Calculated properties

formula & space group & theory & result \\
\hline
Mg$_2$SiTe$_4$ & Pnma & r2SCAN+rVV10 & per-atom electron population of the occupied Si(3p) states 2.5; per-atom electron population of the occupied Te(5s) states 1.8; DOS-weighted average of E − E$_{VBM}$ over occupied Te 5s states -10.71 eV; per-atom electron population of the occupied Te(5p) states 4.8; DOS-weighted average of E − E$_{VBM}$ over occupied Te 5p states -2.16 eV \\
La$_4$GaBiN & Cmcm & r2SCAN+rVV10 & per-atom electron population of the occupied Ga(4p) states 2.3; normalized first moment of the occupied Ga 4p projected density of states about E$_F$ -1.20 eV; per-atom electron population of the occupied Bi(6s) states 1.6; normalized first moment of the occupied Bi 6s projected density of states about E$_F$ -11.11 eV; per-atom electron population of the occupied Bi(6p) states 3.7; normalized first moment of the occupied Bi 6p projected density of states about E$_F$ -2.67 eV \\
Ba$_2$CdBiAs & Cmc2$_1$ & r2SCAN+rVV10 & per-atom electron population of the occupied Bi(6p) states 4.8; DOS-weighted average of E − E$_{VBM}$ over occupied Bi 6p states -1.42 eV; per-atom electron population of the occupied As(4s) states 1.8; DOS-weighted average of E − E$_{VBM}$ over occupied As 4s states -9.95 eV; per-atom electron population of the occupied As(4p) states 4.8; DOS-weighted average of E − E$_{VBM}$ over occupied As 4p states -1.76 eV \\
PbInNpBr$_6$ & P-31c & r2SCAN+U & per-atom electron population of the occupied Np(6d) states 1.7; per-atom electron population of the occupied Np(5f) states 4.2; DOS-weighted average of E − E$_{VBM}$ over occupied Np 5f states -0.49 eV; per-atom electron population of the occupied Br(4p) states 5.4; DOS-weighted average of E − E$_{VBM}$ over occupied Br 4p states -2.53 eV \\
C$_6$I$_2$F$_4$ & P2$_1$/c & r2SCAN+rVV10 & per-atom electron population of the occupied C(2p) states 2.3; DOS-weighted average of E − E$_{VBM}$ over occupied C 2p states -5.69 eV; per-atom electron population of the occupied I(5p) states 4.8; DOS-weighted average of E − E$_{VBM}$ over occupied I 5p states -1.80 eV; per-atom electron population of the occupied F(2p) states 5.2; DOS-weighted average of E − E$_{VBM}$ over occupied F 2p states -6.37 eV \\
Li$_2$BeSiS$_4$ & I-4 & r2SCAN meta-GGA & per-atom electron population of the occupied Si(3p) states 2.2; per-atom electron population of the occupied S(3p) states 4.8; DOS-weighted average of E − E$_{VBM}$ over occupied S 3p states -1.89 eV \\
RbAgYCl$_5$ & C2/c & r2SCAN+rVV10 & per-atom electron population of the occupied Rb(4p) states 6.0; DOS-weighted average of E − E$_{VBM}$ over occupied Rb 4p states -9.32 eV; per-atom electron population of the occupied Ag(4d) states 9.9; DOS-weighted average of E − E$_{VBM}$ over occupied Ag 4d states -1.50 eV; per-atom electron population of the occupied Y(4d) states 1.6; per-atom electron population of the occupied Cl(3p) states 5.5 \\
Na6IrO6 & R-3 & r2SCAN meta-GGA & per-atom electron population of the occupied Ir(5d) states 6.1; DOS-weighted average of E − E$_{VBM}$ over occupied Ir 5d states -4.68 eV; per-atom electron population of the occupied O(2p) states 5.1; DOS-weighted average of E − E$_{VBM}$ over occupied O 2p states -2.12 eV \\
AcTiTaO$_6$ & C2 & r2SCAN meta-GGA & per-atom electron population of the occupied Ta(5d) states 2.3; DOS-weighted average of E − E$_{VBM}$ over occupied Ta 5d states -3.39 eV; per-atom electron population of the occupied O(2p) states 4.9; DOS-weighted average of E − E$_{VBM}$ over occupied O 2p states -1.91 eV \\
Mn$_3$GeN & I4/mcm & r2SCAN meta-GGA & per-atom electron population of the occupied Mn(3d) states 5.6; normalized first moment of the occupied Mn 3d projected density of states about E$_F$ -3.02 eV; per-atom electron population of the occupied Ge(4s) states 1.6; normalized first moment of the occupied Ge 4s projected density of states about E$_F$ -9.39 eV; per-atom electron population of the occupied Ge(4p) states 3.4; normalized first moment of the occupied Ge 4p projected density of states about E$_F$ -3.59 eV \\
RbMgScSe3 & P21/m & r2SCAN+rVV10 & per-atom electron population of the occupied Rb(4p) states 6.0; DOS-weighted average of E − E$_{VBM}$ over occupied Rb 4p states -10.51 eV; per-atom electron population of the occupied Sc(3d) states 1.6; per-atom electron population of the occupied Se(4p) states 5.1; DOS-weighted average of E − E$_{VBM}$ over occupied Se 4p states -1.80 eV \\
Mg4Rh2SnSi & P-6m2 & r2SCAN meta-GGA & per-atom electron population of the occupied Rh(4d) states 8.7; normalized first moment of the occupied Rh 4d projected density of states about E$_F$ -2.56 eV; per-atom electron population of the occupied Sn(5s) states 1.5; normalized first moment of the occupied Sn 5s projected density of states about E$_F$ -7.97 eV; per-atom electron population of the occupied Sn(5p) states 3.4; normalized first moment of the occupied Sn 5p projected density of states about E$_F$ -3.10 eV \\
SrMgO$_2$ & Pnma & r2SCAN meta-GGA & per-atom electron population of the occupied O(2p) states 5.5; DOS-weighted average of E − E$_{VBM}$ over occupied O 2p states -1.22 eV \\
Hf(BH$_4$)$_4$ & P-43m & r2SCAN+rVV10 & per-atom electron population of the occupied Hf(5d) states 2.6; DOS-weighted average of E − E$_{VBM}$ over occupied Hf 5d states -2.75 eV; per-atom electron population of the occupied B(2p) states 2.6; DOS-weighted average of E − E$_{VBM}$ over occupied B 2p states -1.43 eV; per-atom electron population of the occupied H(1s) states 0.9; DOS-weighted average of E − E$_{VBM}$ over occupied H 1s states -2.64 eV \\
wolframite InNbO$_4$ & - & r2SCAN meta-GGA & per-atom electron population of the occupied O(2p) states 4.9; DOS-weighted average of E − E$_{VBM}$ over occupied O 2p states -2.03 eV \\
Rb$_3$InO$_3$ & C2/m & r2SCAN meta-GGA & per-atom electron population of the occupied Rb(4p) states 5.9; DOS-weighted average of E − E$_{VBM}$ over occupied Rb 4p states -10.04 eV; per-atom electron population of the occupied In(5s) states 0.7; DOS-weighted average of E − E$_{VBM}$ over occupied In 5s states -4.21 eV; per-atom electron population of the occupied In(5p) states 0.8; DOS-weighted average of E − E$_{VBM}$ over occupied In 5p states -1.70 eV \\
Mg$_3$MnNi$_2$ & Fd-3m & r2SCAN meta-GGA & per-atom electron population of the occupied Mn(3d) states 5.8; normalized first moment of the occupied Mn 3d projected density of states about E$_F$ -2.62 eV; per-atom electron population of the occupied Ni(3d) states 9.0; normalized first moment of the occupied Ni 3d projected density of states about E$_F$ -1.90 eV \\
C$_{12}$H$_8$Br$_2$HgN$_4$ & P-1 & r2SCAN+rVV10 & per-atom electron population of the occupied H(1s) states 0.7; DOS-weighted average of E − E$_{VBM}$ over occupied H 1s states -5.76 eV; per-atom electron population of the occupied Br(4p) states 5.5; DOS-weighted average of E − E$_{VBM}$ over occupied Br 4p states -0.81 eV \\
V$_5$Ir$_4$Pd & P4/mmm & r2SCAN meta-GGA & per-atom electron population of the occupied V(3d) states 3.9; normalized first moment of the occupied V 3d projected density of states about E$_F$ -2.02 eV; per-atom electron population of the occupied Ir(5d) states 7.9; normalized first moment of the occupied Ir 5d projected density of states about E$_F$ -3.58 eV; per-atom electron population of the occupied Pd(4d) states 9.2; normalized first moment of the occupied Pd 4d projected density of states about E$_F$ -3.82 eV \\
RbBaInAs2 & C2/m & r2SCAN+rVV10 & per-atom electron population of the occupied In(5p) states 1.8; per-atom electron population of the occupied As(4s) states 1.7; DOS-weighted average of E − E$_{VBM}$ over occupied As 4s states -9.77 eV; per-atom electron population of the occupied As(4p) states 4.3; DOS-weighted average of E − E$_{VBM}$ over occupied As 4p states -1.57 eV \\
Y$_2$MnSn$_2$ & C2/m & r2SCAN meta-GGA & per-atom electron population of the occupied Sn(5p) states 3.2; normalized first moment of the occupied Sn 5p projected density of states about E$_F$ -2.72 eV \\
Ti2Nb4Zn3C3 & C2/c & r2SCAN meta-GGA & per-atom electron population of the occupied C(2p) states 3.2; normalized first moment of the occupied C 2p projected density of states about E$_F$ -4.15 eV \\
Ba$_2$NdBiO$_6$ & C2/m & r2SCAN meta-GGA & per-atom electron population of the occupied Ba(5p) states 5.9; DOS-weighted average of E − E$_{VBM}$ over occupied Ba 5p states -10.55 eV; per-atom electron population of the occupied Nd(5d) states 1.4; DOS-weighted average of E − E$_{VBM}$ over occupied Nd 5d states -1.98 eV; per-atom electron population of the occupied Bi(6s) states 1.0; DOS-weighted average of E − E$_{VBM}$ over occupied Bi 6s states -7.95 eV \\
MgNiBN & P4/nmm & r2SCAN meta-GGA & per-atom electron population of the occupied Ni(3d) states 8.8; normalized first moment of the occupied Ni 3d projected density of states about E$_F$ -2.61 eV; per-atom electron population of the occupied B(2p) states 2.3; normalized first moment of the occupied B 2p projected density of states about E$_F$ -5.43 eV; per-atom electron population of the occupied N(2p) states 4.6; normalized first moment of the occupied N 2p projected density of states about E$_F$ -4.56 eV \\